Computed values

Task: estimate the r2SCAN result for AlCoIrNi (Pmmm, No. 47) (remark: doubtful).
Answer: lowest optical phonon frequency at Γ (imaginary shown as negative) 151.4 cm^-1

Q: What does rVV10 give for SnTe (Pnma, No. 62) (under 3 GPa)?
A: The lowest optical phonon frequency at Γ (imaginary shown as negative) is 21.43 cm^-1.

Task: estimate the PBEsol result for GaAl2P3 (P3m1, No. 156) (under 0.5 GPa).
Answer: lowest optical phonon frequency at Γ (imaginary shown as negative) 79.31 cm^-1, κ_l,avg (300 K) 45.31 W m-1 K-1, lattice thermal conductivity perpendicular to the c axis at room temperature 50.98 W m-1 K-1, phonon thermal conductivity along the c-axis at room temperature 33.95 W m-1 K-1 and Tr(κ_L)/3 at room temperature with zero isotopic mass variance 46.35 W m-1 K-1

Q: What does HSE06+D3(BJ) give for HfSSe (P3m1, No. 156) (under 0.5 GPa)?
A: The lowest optical phonon frequency at Γ (imaginary shown as negative) is 25.52 cm^-1.

Task: estimate the PBEsol+D3 result for β-HgS (F-43m, No. 216) (+0.5% strain applied along the [001] axis) (remark: doubtful: the differences between the cells may be largely numerical noise or rounding).
Answer: lowest optical phonon frequency at Γ (imaginary shown as negative) 214.6 cm^-1

Q: What does PBEsol give for antiperovskite Sr3PbO?
A: The lowest optical phonon frequency at Γ (imaginary shown as negative) is 72.23 cm^-1.

Q: What does PET-OMAD-S (machine-learned potential) give for WTi4 (C2/m, No. 12) (lattice fixed to that of WMo4)?
A: The lowest optical phonon frequency at Γ (imaginary shown as negative) is 97.45 cm^-1.

Q: What does r2SCAN give for LaMnFeGe2 (I-4m2, No. 119) (lattice fixed to that of LaMnFeSi2) (remark: doubtful: a control may not isolate what it is meant to, or may not be quite as described)?
A: The lowest optical phonon frequency at Γ (imaginary shown as negative) is 78.09 cm^-1.

Task: estimate the r²SCAN+D3(BJ)-ATM result for Na2Li2SrP2 (R-3m).
Answer: lowest optical phonon frequency at Γ (imaginary shown as negative) 108.0 cm^-1, average electronic part of the relative permittivity 6.369 and long-wavelength index of refraction (isotropic average) 2.524

Q: What does r2SCAN give for Sc2Ni2Si (Immm, No. 71) (biaxial ε_∥ = -2.25%, (001) plane)?
A: The lowest optical phonon frequency at Γ (imaginary shown as negative) is 161.2 cm^-1.

Task: estimate the r2SCAN result for LaTiN2 (R-3m, No. 166).
Answer: lowest optical phonon frequency at Γ (imaginary shown as negative) 108.6 cm^-1, phonon contribution to the basal-plane electrical resistivity at room temperature 30.92 micro-ohm cm, c-axis electron-phonon resistivity at room temperature 33.74 micro-ohm cm, electron-phonon coupling parameter 0.747 and electron mean free path at room temperature 4.127 nm

Q: What does PBEsol give for B4PAsSb2 (Amm2, No. 38) (biaxial ε_∥ = +0.75%, (010) plane)?
A: The lowest optical phonon frequency at Γ (imaginary shown as negative) is 94.02 cm^-1, the κ_l,avg (300 K) is 152.9 W m-1 K-1 and the Tr(κ_L)/3 at room temperature with zero isotopic mass variance is 182.0 W m-1 K-1.

Task: estimate the PBEsol result for W3GaC2 (P63/mmc, No. 194).
Answer: lowest optical phonon frequency at Γ (imaginary shown as negative) 39.37 cm^-1

Task: estimate the PBEsol result for Cs2MoOCl5 (I4mm, No. 107).
Answer: lowest optical phonon frequency at Γ (imaginary shown as negative) 19.77 cm^-1

Task: estimate the r2SCAN result for RbZnScBr6 (P312).
Answer: lowest optical phonon frequency at Γ (imaginary shown as negative) 43.19 cm^-1, average electronic part of the relative permittivity 3.129, long-wavelength index of refraction (isotropic average) 1.769 and birefringence n_∥ − n_⊥ relative to the optic axis -0.184

Task: estimate the PBEsol result for Ga6P2As3Sb (P3m1, No. 156).
Answer: lowest optical phonon frequency at Γ (imaginary shown as negative) 34.46 cm^-1, κ_l,avg (300 K) 17.76 W m-1 K-1, lattice thermal conductivity perpendicular to the c axis at room temperature 21.13 W m-1 K-1 and Tr(κ_L)/3 at room temperature with zero isotopic mass variance 18.11 W m-1 K-1